Computed values

Q: What does MACE-MPA-0 (machine-learned potential) give for SrGdAu2Ga2 [P-3m1, no. 164]?
A: The enthalpy of formation is -0.74 eV/atom.

Task: estimate the r²SCAN result for CaMg4Ge3 [P4/mmm].
Answer: enthalpy of formation -0.42 eV/atom